Simulation summary

## Ba12 Pb1 S28 Zn12 Zr1 in I4/m, (211)-oriented surface
r²SCAN results
remark: perhaps lowered by a distortion
surface energy: 0.55 J/m2

## Fe7 Ga1 in I4/mmm, (100)-oriented surface
r²SCAN results
surface energy: 2.33 J/m2

## O4 Te1 Zn1 in P2/c, (100)-oriented surface
r²SCAN results
surface energy: 0.92 J/m2

## Cs3Ag2AuBi2 in C2/m, (001) surface
r²SCAN results
surface energy: 0.15 J/m2

## K1 Te3 W3 in R-3, (01-12)-oriented surface
r²SCAN+rVV10 results
surface energy: 0.60 J/m2

## InPF6 in R-3, (3-2-12) surface
r²SCAN+rVV10 results
surface energy: 0.22 J/m2

## As3 In5 Sb2 in C2/m, (100)-oriented surface, 9.3 Å film
LDA results
remark: doubtful: it includes the strain energy of another functional's geometry
surface energy: 0.67 J/m2

## C4 Nb1 Zr3 in Pm-3m, (100)-oriented surface
r²SCAN results
surface energy: 1.60 J/m2

## F36 K1 Na11 Rh6 in R3, (10-14)-oriented surface
r²SCAN results
surface energy: 0.33 J/m2

## Ca2 O8 Sr1 V2 in R-3, (01-15)-oriented surface, top layer O, then O and O
r²SCAN results
surface energy: 0.67 J/m2

## Ir3 Zn5 in Cmmm, (221)-oriented surface
r²SCAN results
surface energy: 1.51 J/m2

## Bi4 H2 O1 Sr8 in I4/mmm, (112)-oriented surface
r²SCAN results
surface energy: 0.56 J/m2

## Mn4 Nb3 Si4 Zr1 in Pm, (10-1)-oriented surface
r²SCAN results
surface energy: 2.55 J/m2

## Al2 La1 Zn2 in I4/mmm, (110)-oriented surface
r²SCAN results
surface energy: 1.31 J/m2

## Ga1 O1 in P41212, (001)-oriented surface, top layer Ga, then O
r²SCAN results
surface energy: 1.13 J/m2

## Re3S4Br in P21/c, (011) surface, ending in Br over S
r²SCAN results
surface energy: 0.22 J/m2

## L12 FeNi3, (110)-oriented surface
r²SCAN results
surface energy: 2.64 J/m2

## AuSnBi in P3m1, (11-20) surface, 4.2 Å film
PET-OMat-S (machine-learned potential) results
surface energy: 0.42 J/m2

## Hg2CdZn2Be3Te8 in P-4, (110) surface
r²SCAN+rVV10 results
surface energy: 0.41 J/m2

## S3 Sn2 Tl2 in I213, (211)-oriented surface
r²SCAN+rVV10 results
remark: perhaps lowered by a distortion
surface energy: 0.27 J/m2

## Ba3 O4 Sr1 in Pm-3m, (110)-oriented surface
r²SCAN results
surface energy: 0.62 J/m2

## Ag1 Al4 In1 Te8 in C2, (100)-oriented surface, top layer Te (out of AlTe2), then AlTe (out of AlTe2) and Te
r²SCAN+rVV10 results
surface energy: 0.48 J/m2

## Ni2 Ru1 Ta1 in P4/mmm, (001)-oriented surface, no spin
GGA-PBEsol results
surface energy: 2.93 J/m2

## Na2 O2 in P-62m, (10-11)-oriented surface
r²SCAN results
surface energy: 0.72 J/m2

## Ba2La2MgTi3O12 in R-3m, (10-14) surface
r²SCAN results
surface energy: 1.19 J/m2

## Cu8 In1 in I4/mmm, (100)-oriented surface, 7.8 Å film
LDA results
remark: doubtful: it includes the strain energy of another functional's geometry
surface energy: 2.18 J/m2

## B1 C1 Ta2 in Cmcm, (010)-oriented surface
r²SCAN results
surface energy: 2.01 J/m2

## O3 Sc2 in R-3c, (10-14)-oriented surface
r²SCAN results
surface energy: 1.66 J/m2

## Ag1 Cu9 in Pmmm, (110)-oriented surface
r²SCAN results
surface energy: 1.42 J/m2

## Na8Li(CN2)3(N3)3 in P4/mmm, (101) surface
r²SCAN results
surface energy: 0.33 J/m2

## Ag1 Pt3 Sn4 in P63/mmc, (11-20)-oriented surface
r²SCAN+rVV10 results
surface energy: 1.27 J/m2

## Ni3 W1 in P63/mmc, (0001)-oriented surface, 8.4 Å film
EAM (force field) results
surface energy: 1.69 J/m2